Simulation summary

Calculations on La₆Co₂Ru [C2/m] with DFT (r2SCAN) yield a cell volume of 524.0 Å³ and a number of formula units Z of 2.

Calculations on BaZn₃Si [R3m] with HSE12s yield a cell volume (hexagonal axes, 15 atoms) of 359.0 Å³.

Calculations on SnGeO2 [Cm] with rev-vdW-DF2 yield a cell volume of 265.8 Å³ and a number of atoms in the cell of 16.

Calculations on SrSnV₂O₈ [P3̄m1] with DFT (PBEsol) yield a cell volume (12 atoms) of 183.5 Å³ and a volume per atom of 15.29 Å³.

Calculations on TaNb3As2Bi2 [Pmm2] with WC yield a cell volume (8 atoms) of 161.2 Å³ and a volume per atom of 20.15 Å³.

With DFT (r2SCAN), we obtain for Mg₂CdZn₃S₆ [P3m1] a cell volume (12 atoms) of 258.4 Å³.

With PET-OMAD-S (machine-learned potential), we obtain for Ge3As4 [P-43m] a cell volume of 158.7 Å³ and a number of atoms in the cell of 7.

Calculations on CaIrRuSi2 [I-4m2] with hybrid DFT (HSE06) yield a cell volume of 166.5 Å³ and a number of atoms in the cell of 10.

Calculations on B₃AlP₂As₂ [R3m] with DFT (PBE) yield a cell volume (hexagonal axes) of 354.3 Å³ and a number of formula units Z of 3.

Calculations on LaBiW₂O₉ [P2₁/c] with DFT (r2SCAN) yield a cell volume (52 atoms) of 712.4 Å³.

Calculations on YN [F-43m] with r²SCAN+rVV10 yield a cell volume (Z = 4) of 145.4 Å³.

With r²SCAN+rVV10, we obtain for In₄SiS₄ [Cc] a cell volume of 913.7 Å³, a number of formula units Z of 4 and a volume per atom of 25.38 Å³.